[PET-OMat-S (machine-learned potential)] CoNi (P-6m2): unit-cell volume = 21.60 Å³, number of formula units Z = 1
[r²SCAN] InSn2Te (P-3m1): unit-cell volume = 293.8 Å³, number of atoms in the cell = 8
[LDA] TiW3 (P4/mmm): cell volume = 60.56 Å³, number of atoms in the cell = 4
[r²SCAN] LaFe2Sn (P63/mmc) (remark: doubtful): volume of the conventional unit cell (Z = 2) = 177.3 Å³, volume per atom = 22.16 Å³
[HSE06] Hg3PbS3Te (Pmn21): unit cell volume (Z = 2) = 469.0 Å³, volume per atom = 29.31 Å³
[r2SCAN+rVV10] La6NO5 (C2/m): cell volume V = 410.5 Å³, number of formula units Z = 2, volume per atom = 17.11 Å³
[PBEsol] CsVN2 (Fd-3m): volume of the unit cell = 567.8 Å³, number of atoms in the cell = 32
[r²SCAN] As2Se5 (P-1): unit-cell volume = 453.6 Å³, number of formula units Z = 2
[rev-vdW-DF2] PtReS4 (P2/m): volume of the unit cell = 108.2 Å³, number of atoms in the cell = 6, volume per atom = 18.04 Å³
[r²SCAN] Mn4FeAl5 (P4/mmm): unit-cell volume = 136.7 Å³, number of atoms in the cell = 10
[optB88-vdW] NbOIBr2 (C2): volume of the unit cell = 538.5 Å³, number of atoms in the cell = 20
[r²SCAN] Sc8Si4S5 (C2/m): cell volume V = 716.0 Å³, number of formula units Z = 2
[r²SCAN] Li2RaPbSe4 (I-42m): unit cell volume = 464.3 Å³, number of atoms in the cell = 16
[r2SCAN+D4] cubic Laves phase LaPt2: unit-cell volume (Z = 8) = 474.5 Å³
[PET-MAD-S 1.6 (machine-learned potential)] RaPbSeO6 (P312): unit cell volume (9 atoms) = 144.8 Å³
[r²SCAN] Sc4ZnC2S (P-6m2): cell volume (8 atoms) = 130.1 Å³, volume per atom = 16.26 Å³
[r²SCAN] TiFePt2 (P4/mmm): volume of the conventional unit cell = 57.44 Å³, number of atoms in the cell = 4
[PBE] mu-Ta7Ni6: unit cell volume (hexagonal axes) = 568.2 Å³, number of formula units Z = 3
[r²SCAN] MgFeO2 (I41/amd): unit cell volume (Z = 4) = 153.6 Å³
[PBE] Lu2Ge2O5 (P-3m1) (remark: doubtful): conventional cell volume (9 atoms) = 137.0 Å³
[r²SCAN] Ni2Al (I4/mcm): conventional cell volume (12 atoms) = 142.8 Å³
[bond-order (force field)] ordered Zn0.25Cd0.75Te (P-43m): unit-cell volume (8 atoms) = 258.1 Å³
[r²SCAN] RbGaH2AsO4F3 (C2/c): unit cell volume (Z = 4) = 641.8 Å³
[PBE] zinc-blende GaAs (F-43m): unit cell volume (Z = 4) = 189.6 Å³
[r²SCAN] Ce2VCdAs2O2 (P-4m2): unit-cell volume (Z = 1) = 152.9 Å³
[LDA] Ba2SrHf3O9 (P4/mmm): unit cell volume = 207.4 Å³, number of formula units Z = 1
[r2SCAN+rVV10] Hf5CuTe2 (I4/mcm): unit-cell volume (Z = 4) = 640.0 Å³
[r²SCAN] LuY5Pt4 (P4/mbm): unit cell volume = 470.0 Å³, number of formula units Z = 2
[optB88-vdW] ZrSnTe4 (P2/m): conventional cell volume = 202.6 Å³, number of formula units Z = 1
[PBEsol] Pb2SnSTeSe (Cmcm): unit-cell volume = 691.5 Å³, number of formula units Z = 4, volume per atom = 28.81 Å³
[r²SCAN] BaBeZnAs2 (P4/nmm): volume of the conventional unit cell (Z = 2) = 214.3 Å³, volume per atom = 21.43 Å³
[LDA] LaNdB8C4 (I4/mmm) (remark: not the ground state): volume of the unit cell = 251.7 Å³, number of atoms in the cell = 28, volume per atom = 8.989 Å³